First-principles data

Compound, Symmetry, System, Theory, Result
Bi2O6Se(111) surface, #68, O termination above 2 Bi, DFT (r2SCAN), surface energy γ 0.27 J/m^2
MoO6Sb2, #2, -, DFT (r2SCAN), ε_elec from r2SCAN 5.53